First-principles data

crystal; symmetry; functional; result
TaGe; F-43m; LAK; "volume of the conventional unit cell 206.9 Å³; number of formula units Z 4"
K₂NaInI₄; P2/m; DFT-LDA; "volume of the conventional unit cell 301.4 Å³; number of atoms in the cell 8"
SnGe₂SiSeS₇; P1; revPBE0; "volume of the conventional unit cell 323.0 Å³; number of atoms in the cell 12"
SrNi₄O₈; R-3m; r²SCAN+U+rVV10; "volume of the conventional unit cell (hexagonal axes, 39 atoms) 493.0 Å³; volume per atom 12.64 Å³"
ordered Sn₀.₅Si₀.₅S₂; C2; MACE-MPA-0 (machine-learned potential); volume of the conventional unit cell (24 atoms) 680.4 Å³
IrGa₄Al; I4/mcm; PET-MAD-S 1.6 (machine-learned potential); volume of the conventional unit cell (Z = 4) 396.4 Å³
SrBiSbSnO₆; R3; MACE-MPA-0 (machine-learned potential); "volume of the conventional unit cell (hexagonal axes) 517.4 Å³; number of formula units Z 3; volume per atom 17.25 Å³"
CuAlSTe; Cc; WC; "volume of the conventional unit cell 356.7 Å³; number of formula units Z 4"